Calculated properties

With r2SCAN, we obtain for CaV2O6 [No. 12] (T = 300 K) a median free path (heat carriers) of 6.2 nm, a median speed (heat carriers) of 3.3 km/s and a median lifetime (heat carriers) of 2.0 ps.
Calculations on Sr3Ca5Te8 [No. 166] (T = 600 K) with r2SCAN+rVV10 yield a median free path (heat carriers) of 17 nm, a median speed (heat carriers) of 1.9 km/s and a median lifetime (heat carriers) of 8.7 ps.